| Compound | Space group | Theory | Result |
|---|---|---|---|
| RhMgAs | F-43m | DFT (r2SCAN) | enthalpy of formation -0.5 eV/atom |
| NaLiGeF6 | P321 | r2SCANh | magnetic moment per atom 0.0 Bohr magnetons per atom |
| Co3P4O14 | P2_1/c | r2SCAN+U | density 3.62 g/cm^3; decomposition energy ΔEd (compound minus competing phases) 41 meV per atom |
| LiTl3Bi | I4mm | r2SCAN+rVV10 | magnetic moment per atom 0.0 Bohr magnetons per atom |